Simulation summary

At the r2SCAN level, Ce2O2S (P-3m1) shows an electron band mass of 2.40 m₀. According to r²SCAN+rVV10, Ba5SnS6 (C2/m) has an electron band mass of 0.47 m₀. At the r2SCAN level, BaPdUO6 (P-31c) shows an electron band mass of 7.70 m₀. According to r2SCAN, AuAsF6 (Ia-3) has an electron band mass of 0.50 m₀. At the r²SCAN+U level, Sr2TmMoO6 (C2/m) shows an electron band mass of 1.10 m₀. At the r2SCAN level, Tl2ThF6 (P-62m) shows an electron band mass of 0.59 m₀. At the r2SCAN level, Na3Mg2US6 (C2/m) shows an electron band mass of 7.70 m₀. At the r²SCAN+rVV10 level, In2ZrBr4Cl2 (C2/m) shows an electron band mass of 1.60 m₀. At the r²SCAN+U level, TlAg2CrF8 (P2/m) shows an electron band mass of 0.73 m₀. At the r2SCAN level, YB3O6 (Pca21) shows an electron band mass of 4.70 m₀. At the r2SCAN level, Fr2Li2GeO4 (P-1) shows an electron band mass of 0.35 m₀. According to r²SCAN+rVV10, RbCuVTe3 (P2_1/m) has an electron band mass of 2.00 m₀. According to r²SCAN+rVV10, RbCaScCl6 (P-31c) has an electron band mass of 44.00 m₀. According to r2SCAN, Mg3IO6 (R-3) has an electron band mass of 1.50 m₀. At the r²SCAN+D3(BJ) level, Se (C2/c) (+1% biaxial strain in (001), no Poisson relaxation) shows an electron band mass of 0.77 m₀. According to r2SCAN, Tl2SeO4 (P2_12_12_1) has an electron band mass of 0.91 m₀. At the r²SCAN+rVV10 level, NH4N2SO2F5 (P21/m) shows an electron band mass of 3.70 m₀. At the r2SCAN level, Na5CoO2Te (P4/mmm) shows an electron band mass of 0.76 m₀. According to r2SCAN, FrSm(SeO4)2 (P-3) has an electron band mass of 0.59 m₀. According to r2SCAN, HgCd2O2Cl2 (C2/m) has an electron band mass of 0.34 m₀. According to r²SCAN+rVV10, Rb2TbSbTe4 (P2/m) has an electron band mass of 0.26 m₀. At the r²SCAN+U level, Rb2UCl5 (Pnma) shows an electron band mass of 35.00 m₀. At the HISS level, InSbS3 (C2/m) shows an electron band mass of 0.43 m₀. Measurements on Cu2O (Pn-3m) find an electron mass of 0.96 m_e. According to r2SCAN, cuprite (Cu2O) has an electron band mass of 0.95 m₀. At the r²SCAN+D3(BJ) level, C2H5N3O3 (Cc) (at p = 4 GPa) (remark: doubtful) shows an electron band mass of 2.30 m₀. At the optPBE-vdW level, CsK2Au3Bi2 (R-3m) shows an electron band mass of 0.24 m₀. At the rVV10 level, Au2SiSe3 (Cmc2_1) (remark: doubtful: it relaxed to a cell whose proportions differ from the given one's by over 8%) shows an electron band mass of 0.34 m₀. At the r2SCAN level, Hg2Zn5S4Se3 (R3m) (remark: doubtful: the gap is so narrow that the bands may be inverted) shows an electron band mass of 0.10 m₀. According to r²SCAN+rVV10, CuSc5Te8 (F-43m) has an electron band mass of 0.60 m₀. According to r2SCAN, Li3Dy2ErSe6 (C2/m) has an electron band mass of 0.44 m₀. According to r²SCAN+rVV10, K2Cu2GeBr6 (C2/m) has an electron band mass of 0.43 m₀. At the r²SCAN+U+rVV10 level, RbSrTiBr6 (Cc) shows an electron band mass of 12.00 m₀.